* Sc2NiRhAl4 (space group Amm2): r²SCAN electric field gradient Vzz at Ni -2.11 ×10²¹ V/m², ηQ(Ni) 0.85, Ni NQCC (absolute value) 8.28 MHz, highest pure quadrupole resonance frequency of nickel 4.62 MHz, electric field gradient Vzz at Rh -1.43 ×10²¹ V/m², ηQ(Rh) 0.65
* AgCu3Sr4 (space group Pmm2): r²SCAN electric field gradient Vzz at Ag 6.17 ×10²¹ V/m², ηQ(Ag) 0.59